Calculated properties

formula  space group  case  functional  remark  result
BaSr$_{2}$GeBr$_{2}$  P-3m1  -  r²SCAN+rVV10  -  energy of formation -1.48 eV/atom
LiTbO$_{2}$  R-3m  -  r2SCAN  -  density 6.62 g/cm³; energy above competing phases 111 meV/atom
KGaSe2  C2/c  -  r²SCAN+rVV10  -  lowest optical vibration at Γ 16 cm⁻¹; highest vibration at Γ, with the longitudinal shift 287 cm⁻¹
L11 PtCu  -  10 GPa  PBEsol  -  resistivity from phonons at 300 K (in the basal plane) 2.351 μΩ cm; resistivity from phonons at 300 K (along c) 4.280 μΩ cm; electron-phonon coupling constant λ 0.132; electrons' mean free path at 300 K 31.78 nm
NaGeTaO$_{5}$  C2/c  -  r²SCAN+rVV10  -  static permittivity 33.6
YNiIn2  Cmcm  -  r2SCAN  -  computed band gap 0.00 eV
TaNb$_{2}$C$_{3}$  P-3m1  -  PET-OMat-S (machine-learned potential)  -  energy of formation -0.56 eV/atom
Mn$_{4}$RuAu  P4/mmm  -  r2SCAN  -  density 9.76 g/cm³; energy above competing phases 18 meV/atom; cohesive energy 3.99 eV/atom; states at Fermi level 0.66 per eV per atom
dibarium ferrite (Ba$_{2}$Fe$_{2}$O$_{5}$)  C2/c  -  r²SCAN+rVV10  -  computed least direct gap 1.61 eV
RbRu4O8  I4/m  -  r²SCAN+rVV10  -  density 6.65 g/cm³; energy above competing phases -37 meV/atom; cohesive energy 5.17 eV/atom; states at Fermi level 0.30 per eV per atom
antimony tritelluride (Sb$_{2}$Te$_{3}$)  P-3m1  -  optB86b-vdW  -  net moment 0.00 μB/atom
CdZnO$_{2}$  P-4m2  -  r2SCAN  -  mean electron mass 0.08 m_e
half-Heusler TaFeSb  -  -  WC  -  lowest optical phonon at the zone centre (negative if imaginary) 183.0 cm⁻¹
antifluorite sodium selenide  -  +2% isotropic strain within the (001) plane  r²SCAN+D3(BJ)  -  computed smallest direct gap 2.614 eV
SrPb$_{2}$As$_{2}$  R-3m  -  rev-vdW-DF2  -  volume 30.4 Å³/atom
Li$_{2}$CaPbO$_{4}$  I-42m  -  MACE-MPA-0 (machine-learned potential)  -  bulk modulus 63 GPa
TiCuIrAl  F-43m  -  LDA  -  lowest optical phonon at the zone centre (negative if imaginary) 111.0 cm⁻¹
WVSe$_{2}$Te$_{2}$  P-6m2  I substitutional on Te (I$_\text{Te}$), 1 out of 8  optB88-vdW  -  density of states within about 0.4 eV of the Fermi level 0.319 states/eV per atom; spin polarisation near the Fermi level -35.48 %; net spin moment of the cell 3.04 μB; largest spin moment on one atom 0.750 μB
AlGa$_{3}$P$_{4}$  P-43m  -  GFN1-xTB (tight binding)  -  volume 22.2 Å³/atom
ScMnCu  P4$_{1}$22  -  r2SCAN  -  largest atomic moment 3.53 μB; magnetisation 0.00 T; size of the spin polarisation at Fermi level 0.0 %; lead of parallel spins over the best other order -169 meV per magnetic atom
Sn$_{3}$SbP$_{4}$  Pm-3m  -  r2SCAN  -  net moment 0.00 μB/atom
cubic zirconium monocarbide  -  uniaxial [110] strain of +1.5%  PBEsol  -  electron-phonon coupling constant λ 0.174; electrons' mean free path at 300 K 21.31 nm
Ce$_{2}$Mg$_{8}$As$_{7}$  R-3m  -  r2SCAN  the magnetic order is undecided  largest atomic moment 1.02 μB; magnetisation 0.00 T; size of the spin polarisation at Fermi level 0.0 %; lead of parallel spins over the best other order -2 meV per magnetic atom
α-aluminium hydride  -  +0.75% isotropic strain within the (0001) plane  PBE  -  energy relative to the unstrained cell 0.010 meV/atom; mean in-plane stress, positive in tension 0.357 GPa